First-principles data

formula & symmetry & system & method & remark & result \\
\hline
Mo2Se3S & P-6m2 & - & r2SCAN+rVV10 & - & electron effective mass in the ab plane 0.41 m_0 \\
TiAl(101)/HfSiO4(100) stack & - & - & r2SCAN+rVV10 & - & separation between the metal and substrate slabs 1.68 Å \\
Ba4Ga4SnSe12 & P-421c & - & revPBE & - & E_form -1.16 eV/atom \\
Cu3FeSc4 & P4/mmm & - & r2SCAN + spin-orbit coupling & - & Fe orbital moment for magnetization along the c axis 0.052 Bohr magnetons; orbital magnetic moment of iron with spins along the a axis 0.056 Bohr magnetons \\
Hf2Na5F13 & C2/m & Hf-on-Na antisite defect (Hf_Na), at (0, 0, 0), Wyckoff 2a & HSE & - & (3+/2+) charge transition level above the VBM 5.82 eV; (3+/2+) charge transition level below the CBM 3.20 eV; (2+/+) charge transition level above the VBM 6.69 eV; (2+/+) charge transition level below the CBM 2.33 eV; (+/0) charge transition level above the VBM 7.27 eV; (+/0) charge transition level below the CBM 1.75 eV \\
Ba2Sr3B3O9Cl & Pnma & - & r²SCAN & - & net spin moment 0.00 μB per atom \\
AlInMnTe4 & I-4 & - & r2SCAN+rVV10 & - & net spin moment 0.00 μB per atom \\
IrCoLa4 & Cmmm & - & r²SCAN & - & calculated bandgap 0.00 eV \\
YMo2Al4 & I4/mmm & - & r²SCAN & - & electric field gradient (EFG) V_zz at yttrium nuclei 1.75 ×10²¹ V/m²; η_Q(Y) 0.00; electric field gradient (EFG) V_zz at molybdenum nuclei -11.1 ×10²¹ V/m²; η_Q(Mo) 0.00; absolute value of the nuclear quadrupole coupling constant of molybdenum 5.92 MHz; highest NQR transition frequency for Mo 1.77 MHz \\
Ni2Sr3Ba5 & Ibam & - & r²SCAN & - & closest Ba–Ni contact distance 2.94 Å; closest Sr–Ni contact distance 2.98 Å; nearest-neighbour Ba–Ba distance 4.24 Å \\
Al3NPAs & P3m1 & at a pressure of 8 GPa & r²SCAN & - & a-axis length 3.566 Å; unit cell dimension c 8.922 Å; calculated density 3.394 g cm⁻³; avg. NN distance r_NN 2.105 Å; distance from phosphorus to the closest atom in its first coordination shell 2.246 Å; longest P bond length in the first coordination shell 2.294 Å \\
AuAg3Ba & I4mm & - & r²SCAN & - & Ba-5d N(E_F) per eV per Ba atom 0.48; Ag-4d N(E_F) per eV per Ag atom 0.031; Au-5d N(E_F) per eV per Au atom 0.049 \\
Mn2Ta & P63/mmc & - & r²SCAN & - & mean atoms-in-molecules (AIM) basin volume for Ta 16.4 Å3; mean atoms-in-molecules (AIM) basin volume for Mn 13.2 Å3 \\
In2Fe & Fddd & - & PBEsol+SOC & not the ground state & calculated bandgap 0.00 eV \\
α-iron tetraphosphide & P21/c & substitutional N on the P site (N_P), 4e site, x = 0.35, y = 0.11, z = 0.15, in the growth limit that most favours the defect & r2SCAN with HSE06 band edges & - & defect formation energy with E_F halfway between the VBM and CBM 1.75 eV \\
Ga2Er11Si10 & Immm & - & r2SCAN+rVV10 & - & degree of current spin polarization (negative when minority-spin dominated) 0.00 %; r.m.s. velocity on the Fermi surface 4.30 10⁵ m/s; minimum plasma energy ħω_p over all directions 1.78 eV; ρ_0λ 20.3 10⁻¹⁶ Ω m²; minimum ρλ over the transport axes 8.7 10⁻¹⁶ Ω m²; (ρλ)_max (worst axis) 69.5 10⁻¹⁶ Ω m² \\